At the r2SCAN+D3(BJ) level, Al2TeSe in P3m1 shows a calculated density of 3.872 g/cm³, a mean nearest-neighbor separation of 2.544 Å, a lattice parameter along the a axis of 3.913 Å, a c-axis length of 16.85 Å and an average distance from the Al site to its 4 nearest neighbors of 2.561 Å.

According to r2SCAN meta-GGA, hexagonal Ir₃Zr₅ in P6₃/mcm, No. 193 has a calculated density of 11.10 g/cm³, an E_compound − E_competing phases of 11 meV per atom, a cohesion energy of 7.03 eV/atom and an electronic DOS g(E_F) of 0.84 per eV per atom.

According to r2SCAN meta-GGA, tetragonal Bi₂NdO₄Cl in P4/mmm, No. 123 has a calculated density of 7.85 g/cm³ and an E_compound − E_competing phases of -59 meV per atom.

According to r2SCAN meta-GGA, cubic Os₇U₄Si₆ in Im-3m, No. 229 has a calculated density of 14.19 g/cm³, an E_compound − E_competing phases of 413 meV per atom, a cohesion energy of 6.49 eV/atom and an electronic DOS g(E_F) of 0.92 per eV per atom.

According to r2SCAN meta-GGA, Ti3B8O6N8 in P-1 has a calculated density of 2.94 g/cm³, an E_compound − E_competing phases of 70 meV per atom and a cohesion energy of 6.75 eV/atom.

At the r2SCAN+rVV10 level, amorphous Hf61Al24Ti10La5 oxide (remark: a learned potential made the glass) shows a mass density (ρ) of 7.515 g/cm³, a Young modulus of 147.016 GPa, a ⟨CN_cation⟩ of 5.952, a mean bond length of 2.060 Å and a ΔE_f of -3.580 eV/atom.

According to r2SCAN+D4, trigonal Bi₄GeTe₇ in P-3m1, No. 164 has a calculated density of 7.36 g/cm³ and an E_compound − E_competing phases of 15 meV per atom. When it is measured, the density is 7.61 g/cm³ (hexagonal).

At the r2SCAN meta-GGA level, Ta4Ge in Pmn21 shows a calculated density of 15.22 g/cm³, an E_compound − E_competing phases of 72 meV per atom, a cohesion energy of 7.33 eV/atom and an electronic DOS g(E_F) of 0.63 per eV per atom.